Simulation summary

formula & symmetry & method & result \\
\hline
FeRhCu2 & I-4m2 & r2SCAN & plasma frequency 5.48 eV; r.m.s. Fermi speed 5.40 ×10⁵ m/s; resistivity–mean free path product (ρλ) 10.5 ×10⁻¹⁶ Ω m²; smallest principal plasma frequency 5.04 eV; max. plasma freq. 6.27 eV; resistivity scaling figure of merit ρλ for the best axis 7.04 ×10⁻¹⁶ Ω m² \\
Sr2Rh4InSn3 & No. 115 & r2SCAN & plasma frequency 3.76 eV; r.m.s. Fermi speed 4.96 ×10⁵ m/s; resistivity–mean free path product (ρλ) 18.3 ×10⁻¹⁶ Ω m²; smallest principal plasma frequency 3.14 eV; max. plasma freq. 4.03 eV; resistivity scaling figure of merit ρλ for the best axis 15.3 ×10⁻¹⁶ Ω m² \\
IrPtGe2 & No. 31 & r2SCAN & plasma frequency 3.85 eV; r.m.s. Fermi speed 8.05 ×10⁵ m/s; resistivity–mean free path product (ρλ) 27.2 ×10⁻¹⁶ Ω m²; smallest principal plasma frequency 2.67 eV; max. plasma freq. 5.24 eV; resistivity scaling figure of merit ρλ for the best axis 14.8 ×10⁻¹⁶ Ω m² \\
ThGe2 & Cmcm & r2SCAN & plasma frequency 3.32 eV; r.m.s. Fermi speed 5.28 ×10⁵ m/s; resistivity–mean free path product (ρλ) 25.9 ×10⁻¹⁶ Ω m²; smallest principal plasma frequency 2.05 eV; max. plasma freq. 3.99 eV; resistivity scaling figure of merit ρλ for the best axis 18.1 ×10⁻¹⁶ Ω m² \\
Y3Rh9Sn3P2 & No. 189 & r2SCAN & plasma frequency 3.20 eV; r.m.s. Fermi speed 3.94 ×10⁵ m/s; resistivity–mean free path product (ρλ) 23.0 ×10⁻¹⁶ Ω m²; smallest principal plasma frequency 1.68 eV; max. plasma freq. 5.00 eV; resistivity scaling figure of merit ρλ for the best axis 10.2 ×10⁻¹⁶ Ω m² \\
Cr2AlC & No. 166 & r2SCAN & plasma frequency 1.45 eV; r.m.s. Fermi speed 1.89 ×10⁵ m/s; resistivity–mean free path product (ρλ) 48.9 ×10⁻¹⁶ Ω m²; smallest principal plasma frequency 0.98 eV; max. plasma freq. 1.64 eV; resistivity scaling figure of merit ρλ for the best axis 39.5 ×10⁻¹⁶ Ω m² \\
Ti3Al5 & No. 65 & r2SCAN & plasma frequency 3.81 eV; r.m.s. Fermi speed 4.04 ×10⁵ m/s; resistivity–mean free path product (ρλ) 15.1 ×10⁻¹⁶ Ω m²; smallest principal plasma frequency 3.73 eV; max. plasma freq. 3.94 eV; resistivity scaling figure of merit ρλ for the best axis 14.3 ×10⁻¹⁶ Ω m² \\
V6SiC4 & Cmcm & r2SCAN & plasma frequency 2.84 eV; r.m.s. Fermi speed 2.55 ×10⁵ m/s; resistivity–mean free path product (ρλ) 18.1 ×10⁻¹⁶ Ω m²; smallest principal plasma frequency 2.22 eV; max. plasma freq. 3.28 eV; resistivity scaling figure of merit ρλ for the best axis 13.6 ×10⁻¹⁶ Ω m² \\
Mo2C & P-3m1 & r2SCAN & plasma frequency 6.64 eV; r.m.s. Fermi speed 6.86 ×10⁵ m/s; resistivity–mean free path product (ρλ) 7.82 ×10⁻¹⁶ Ω m²; smallest principal plasma frequency 6.10 eV; max. plasma freq. 7.59 eV; resistivity scaling figure of merit ρλ for the best axis 6.29 ×10⁻¹⁶ Ω m² \\
Y2Ir5GaB2 & No. 127 & r2SCAN & plasma frequency 2.16 eV; r.m.s. Fermi speed 3.37 ×10⁵ m/s; resistivity–mean free path product (ρλ) 39.4 ×10⁻¹⁶ Ω m²; smallest principal plasma frequency 1.77 eV; max. plasma freq. 2.78 eV; resistivity scaling figure of merit ρλ for the best axis 23.3 ×10⁻¹⁶ Ω m² \\
Ni3IrGe2 & No. 26 & r2SCAN & plasma frequency 2.62 eV; r.m.s. Fermi speed 3.33 ×10⁵ m/s; resistivity–mean free path product (ρλ) 25.0 ×10⁻¹⁶ Ω m²; smallest principal plasma frequency 1.72 eV; max. plasma freq. 3.33 eV; resistivity scaling figure of merit ρλ for the best axis 15.6 ×10⁻¹⁶ Ω m² \\
PdAuSn4 & P21/c & r2SCAN & plasma frequency 4.67 eV; r.m.s. Fermi speed 7.07 ×10⁵ m/s; resistivity–mean free path product (ρλ) 17.3 ×10⁻¹⁶ Ω m²; smallest principal plasma frequency 4.10 eV; max. plasma freq. 5.55 eV; resistivity scaling figure of merit ρλ for the best axis 13.9 ×10⁻¹⁶ Ω m² \\
KZr2Te6 & No. 38 & r2SCAN+rVV10 & plasma frequency 4.03 eV; r.m.s. Fermi speed 12.0 ×10⁵ m/s; resistivity–mean free path product (ρλ) 41.0 ×10⁻¹⁶ Ω m²; smallest principal plasma frequency 0.40 eV; max. plasma freq. 6.89 eV; resistivity scaling figure of merit ρλ for the best axis 14.9 ×10⁻¹⁶ Ω m² \\
Ba3Mg3Zn8 & Immm & r2SCAN & plasma frequency 3.02 eV; r.m.s. Fermi speed 4.37 ×10⁵ m/s; resistivity–mean free path product (ρλ) 26.1 ×10⁻¹⁶ Ω m²; smallest principal plasma frequency 2.49 eV; max. plasma freq. 3.66 eV; resistivity scaling figure of merit ρλ for the best axis 18.6 ×10⁻¹⁶ Ω m² \\
Pt5Cu3 & No. 166 & r2SCAN & plasma frequency 6.67 eV; r.m.s. Fermi speed 6.67 ×10⁵ m/s; resistivity–mean free path product (ρλ) 7.70 ×10⁻¹⁶ Ω m²; smallest principal plasma frequency 5.69 eV; max. plasma freq. 7.11 eV; resistivity scaling figure of merit ρλ for the best axis 6.99 ×10⁻¹⁶ Ω m² \\
L21 ScAg2In & - & r2SCAN & plasma frequency 4.74 eV; r.m.s. Fermi speed 6.48 ×10⁵ m/s; resistivity–mean free path product (ρλ) 15.2 ×10⁻¹⁶ Ω m² \\